Simulation summary

Q: What does r2SCAN give for a neutral nickel-site vacancy ($\mathrm{V_{Ni}}$) in YNiGe$_3$ in Cmmm, #65 (Ni-rich chemical potentials)?
A: The unrelaxed formation energy is 1.46 eV and the change of net moment is 0.0 μB.

Q: What does r2SCAN+rVV10 give for a neutral sulfur-site vacancy ($\mathrm{V_{S}}$) in La$_8$PTe$_4$S$_3$ in R$\bar{3}$m, #166 (S-rich chemical potentials)?
A: The unrelaxed formation energy is 5.67 eV.

Task: estimate the r2SCAN+rVV10 result for a neutral strontium-site vacancy ($\mathrm{V_{Sr}}$) in SrSn$_2$O$_3$ in Pcca, #54 (Sr-rich chemical potentials).
Answer: unrelaxed formation energy 8.77 eV

Task: estimate the r2SCAN result for a neutral gadolinium-site vacancy ($\mathrm{V_{Gd}}$) in monoclinic Gd$_2$MoO$_6$ (Wyckoff 4e, x = 0, y = 0.63, z = 0.25, gadolinium-rich growth conditions).
Answer: unrelaxed formation energy 14.72 eV and change of net moment 8 μB

Task: estimate the r2SCAN result for a neutral strontium-site vacancy ($\mathrm{V_{Sr}}$) in Ruddlesden–Popper Sr$_3$Ti$_2$O$_7$ in I4/mmm, #139 (Wyckoff 4e, x = 0, y = 0, z = 0.18, strontium-rich growth conditions).
Answer: unrelaxed formation energy 10.27 eV

Q: What does r2SCAN give for a neutral copper-site vacancy ($\mathrm{V_{Cu}}$) in NiCu$_7$ in Fm$\bar{3}$m, #225 (4b site (0.5, 0.5, 0.5), under Cu-rich conditions)?
A: The unrelaxed formation energy is 1.19 eV and the change of net moment is 0.0 μB.

Q: What does r2SCAN give for a neutral arsenic-site vacancy ($\mathrm{V_{As}}$) in CuPt-ordered Ga$_2$AsP in R3m, #160 (As-rich chemical potentials)?
A: The unrelaxed formation energy is 4.19 eV and the change of net moment is 0.9 μB.

Q: What does r2SCAN give for a neutral aluminum-site vacancy ($\mathrm{V_{Al}}$) in La$_5$Ni$_2$Al$_3$ in Cmcm, #63 (4c position, (x, y, z) = (0, 0.62, 0.25), aluminum-rich environment)?
A: The unrelaxed formation energy is 2.31 eV and the change of net moment is 0.0 μB.

Task: estimate the r2SCAN result for a neutral oxygen-site vacancy ($\mathrm{V_{O}}$) in Ag$_2$ZnSiO$_4$ in Pc, #7 (2a site (0.62, 0.4, 0.71), O-rich conditions).
Answer: unrelaxed formation energy 4.75 eV and change of net moment 0.0 μB

Q: What does r2SCAN give for a neutral oxygen-site vacancy ($\mathrm{V_{O}}$) in Sr$_4$Zr$_4$O$_{11}$ in Pm, #6 (1a site (0.57, 0, 0.95), O-rich conditions)?
A: The unrelaxed formation energy is 6.56 eV and the change of net moment is 0.0 μB.

Q: What does r2SCAN give for a neutral zinc-site vacancy ($\mathrm{V_{Zn}}$) in Zn$_2$AlO$_2$N in Cmc2$_1$, #36 (Zn-rich chemical potentials)?
A: The unrelaxed formation energy is 5.87 eV and the change of net moment is 2 μB.

Q: What does r2SCAN give for a neutral silicon-site vacancy ($\mathrm{V_{Si}}$) in Ni$_3$PdSi$_4$ in P2$_1$/m, #11 (Wyckoff 2e, x = 0.2, y = 0.25, z = 0.04, silicon-rich growth conditions)?
A: The unrelaxed formation energy is 1.50 eV and the change of net moment is 0.0 μB.

Task: estimate the r2SCAN result for a neutral aluminum-site vacancy ($\mathrm{V_{Al}}$) in Zn$_9$Ga$_2$Al in P4/mmm, #123 (Al-rich chemical potentials).
Answer: unrelaxed formation energy 0.53 eV

Q: What does r2SCAN give for a neutral scandium-site vacancy ($\mathrm{V_{Sc}}$) in Sc$_7$SiS$_5$ in Cmcm, #63 (Wyckoff position 8f (0, 0.36, 0.54), in the Sc-rich limit)?
A: The unrelaxed formation energy is 1.50 eV and the change of net moment is 0.0 μB.

Q: What does r2SCAN give for a neutral nitrogen-site vacancy ($\mathrm{V_{N}}$) in LaNiBN in P4/nmm, #129 (N-rich chemical potentials)?
A: The unrelaxed formation energy is 3.64 eV.

Q: What does r2SCAN give for a neutral aluminum-site vacancy ($\mathrm{V_{Al}}$) in aluminum tantalate in Pbcn, #60 (Al-rich chemical potentials)?
A: The unrelaxed formation energy is 14.21 eV and the change of net moment is 1 μB.

Task: estimate the r2SCAN result for a neutral Ge vacancy in Ca2SnGe2 in P4/mbm (Ge-rich).
Answer: unrelaxed formation energy 0.82 eV

Q: What does r2SCAN+rVV10 give for a neutral selenium-site vacancy ($\mathrm{V_{Se}}$) in B3 magnesium selenide (Se-rich chemical potentials)?
A: The unrelaxed formation energy is 4.90 eV and the change of net moment is 0.0 μB.